Computed values

Within PET-OMat-S (machine-learned potential), AgAuInBSe4 (I-4, No. 82) (remark: doubtful: the cell and its end members may not have kept one structure) is found to have an enthalpy of mixing ΔH_mix from the I-4 end members Ag2InBSe4 and Au2InBSe4 of -1.728 meV atom⁻¹.